Crystal; Space group; Theory; Result
Ho-Ni-In compound HoNiIn; P-62m, #189; DFT-r2SCAN; "distance to the convex hull 5 meV atom⁻¹; DOS at the Fermi level 0.87 per eV per atom; bare electronic specific heat coefficient γ 6.15 mJ/(mol K²); calculated density 9.56 g/cc"
tantalum nickel telluride (Ta4Ni3Te16); C2/m, #12; r2SCAN+rVV10; "distance to the convex hull 17 meV atom⁻¹; cohesive energy (E_coh) 4.16 eV/atom; DOS at the Fermi level 0.22 per eV per atom; bare electronic specific heat coefficient γ 12.0 mJ/(mol K²); calculated density 8.00 g/cc; formation energy E_f calculated with spin–orbit coupling (SOC) -0.326 eV/atom"
V-In-Sn compound VInSn4; P4/mcc, #124; DFT-r2SCAN; "distance to the convex hull 114 meV atom⁻¹; cohesive energy (E_coh) 3.29 eV/atom; DOS at the Fermi level 0.43 per eV per atom; bare electronic specific heat coefficient γ 6.06 mJ/(mol K²); calculated density 7.29 g/cc; formation energy E_f calculated with spin–orbit coupling (SOC) 0.066 eV/atom"
Sr-Ag-Zn compound Sr2Ag4Zn3; Fmmm, #69; DFT-r2SCAN; "distance to the convex hull 78 meV atom⁻¹; cohesive energy (E_coh) 2.34 eV/atom; DOS at the Fermi level 0.43 per eV per atom; bare electronic specific heat coefficient γ 9.00 mJ/(mol K²); calculated density 7.02 g/cc"